{"formula": "CsCuPaTe3", "sg": "Cmcm", "xc": "r²SCAN+rVV10 shifted to the HSE06 gap", "direct absorption onset at α = 10 μm⁻¹ [eV]": 3.01, "direct absorption coefficient at 589 nm [per μm]": 1.8, "ideal PCE at 0.5 μm absorber thickness (direct transitions only) [%]": 17.3}
{"formula": "SrMg2Ir", "sg": "Cmcm", "xc": "r2SCAN", "reflectance at a wavelength of 450 nm [%]": 53, "reflectance at a wavelength of 550 nm [%]": 53, "reflectance at a wavelength of 633 nm [%]": 56, "reflectance at a wavelength of 650 nm [%]": 56}
{"formula": "olivine-type Mg2SnSe4", "xc": "r²SCAN and r²SCAN+rVV10", "high-frequency dielectric constant": 6.18, "vibrational part of the static dielectric constant": 4.93, "optical refractive index": 2.49, "birefringence Δn": 0.236, "below-gap reflectance": 0.182, "electronic part of the polarisability (αel) [Å³ per formula unit]": 26.4}
{"formula": "face-centered cubic Pt(110)/cubic V3Sb(110)", "xc": "r²SCAN+rVV10", "interface separation energy [J/m^2]": 7.00, "shortest film–substrate distance [angstrom]": 2.37, "contact potential difference (CPD) [eV]": 1.59}
{"formula": "ZrSnS3", "sg": "Pnma, orthorhombic", "xc": "DD-r²SCANH with spin-orbit coupling", "DD-r2SCANH minimum direct gap minus fundamental gap [eV]": 0.00}
{"formula": "Ta5Al3", "sg": "Cmmm, orthorhombic", "xc": "r2SCAN", "intraband plasma frequency [eV]": 3.71, "vF,rms [×10⁵ m/s]": 4.00, "resistivity–mean free path product (ρλ) [×10⁻¹⁶ Ω m²]": 15.4, "ωp,min [eV]": 3.43, "maximum plasma frequency [eV]": 3.98, "resistivity scaling figure of merit ρλ for the best axis [×10⁻¹⁶ Ω m²]": 14.0}
{"formula": "Sc2InAlN4", "sg": "Cmmm, orthorhombic", "case": "Mg_Al center, substituted fraction x = 1/6", "xc": "r2SCAN", "energy of substitution [eV]": 1.38}
{"formula": "β-DyH2(110)/hexagonal GaN(11-20), fit 3", "xc": "r²SCAN+rVV10", "remark": "this method failed a lab check: work of separation", "interface separation energy [J/m^2]": 1.59}
{"formula": "MgHfPd2Ga2", "sg": "P-3m1, trigonal", "xc": "r2SCAN", "volume per atom [Å3/atom]": 16.7}
{"formula": "CaZr2TeO8", "sg": "Cmmm, orthorhombic", "case": "Ca_Zr center, growth conditions most conducive to defect formation", "xc": "r²SCAN with HSE06 band edges", "defect formation energy at the valence band maximum (q = +1) [eV]": 3.55, "defect formation energy at the valence band maximum (q = 0) [eV]": 3.44, "defect formation energy at the valence band maximum (q = -1) [eV]": 4.60, "defect formation energy at the valence band maximum (q = -2) [eV]": 5.86}
{"formula": "MnCr2Se2S2", "sg": "F-43m, cubic", "xc": "r2SCAN", "average self-force constant of Mn [N/m]": 111, "average self-force constant of Cr [N/m]": 177, "average self-force constant of Se [N/m]": 144, "average self-force constant of S [N/m]": 131}
{"formula": "AgBi3O6", "sg": "P2/m, monoclinic", "case": "(10-1) face, half a layer of Bi termination above 2 O, from the bulk band edges", "xc": "HSE06", "surface IP [eV]": 6.03}
{"formula": "K3NaSn3Se8", "sg": "P4/nbm, tetragonal", "case": "at the r2SCAN+rVV10 geometry", "xc": "HSE06", "calculated smallest direct band-gap energy Eg,dir [eV]": 2.40}
{"formula": "Au2InSeS2", "sg": "Cc, monoclinic", "xc": "r2SCAN", "density of states within about 0.4 eV of the Fermi energy [states/eV per atom]": 0.195}
{"formula": "Hf3C2N", "sg": "P-3m1, trigonal", "xc": "optB88-vdW", "density of states within about 0.4 eV of the Fermi energy [states/eV per atom]": 0.159}
{"formula": "LiMgZn12AlGeF32", "sg": "P1, triclinic", "xc": "HSE06", "calculated band gap [eV]": 4.93}
{"formula": "Sc4In3N7", "sg": "R3m, rhombohedral", "case": "-4.5% uniaxial deformation along [0001]", "xc": "BEEF-vdW", "calculated band gap [eV]": 0.96}
{"formula": "Ba2YPtO6", "sg": "Fm-3m, cubic", "xc": "r2SCAN", "remark": "metallic, and in good metals electrons carry most of the heat", "bulk modulus divided by modulus of rigidity": 1.92, "longitudinal elastic wave velocity (vl) [km/s]": 5.82, "shear wave velocity [km/s]": 3.23, "Debye sound velocity vD [km/s]": 3.60, "θD [K]": 438, "theoretical minimum κL [W m⁻¹ K⁻¹]": 1.1}
{"formula": "BaLa2H8", "sg": "Immm, orthorhombic", "xc": "r2SCAN", "electron effective mass along [100] [m0]": 0.80, "electron effective mass along b [m0]": 1.8, "electron m* (∥ c) [m0]": 2.5}
{"formula": "Ag2VF6", "sg": "P4_2/mnm, tetragonal", "case": "(001) face, Ag termination above 2 F, from the bulk band edges", "xc": "HSE06", "surface electron affinity [eV]": 4.13}
{"formula": "L10 NiPt", "case": "(100) face", "xc": "r2SCAN", "surface formation energy [J/m^2]": 2.26}
{"formula": "La3YFe4O12", "sg": "Pm", "xc": "HSE06", "high-frequency dielectric constant": 5.18, "optical refractive index": 2.28, "birefringence Δn": 0.027, "below-gap reflectance": 0.152, "electronic part of the polarisability (αel) [Å³ per formula unit]": 33.4}
{"formula": "TiMo2Al2", "case": "(100)-oriented film, ≈10-Å-thick layer with the outermost Al substituted by Pt, indices in the ordered crystal's lattice basis", "xc": "optB88-vdW", "density of states within about 0.2 eV of the Fermi energy [states/eV per atom]": 0.929}
{"formula": "selenium", "sg": "P2_12_12_1, orthorhombic", "xc": "r²SCAN+rVV10", "energy separation between the two highest valence bands [eV]": 0.00}